wurtzite BP (P63mc) by PET-OMAD-S (machine-learned potential) → conventional cell volume 46.22 Å³, number of atoms in the cell 4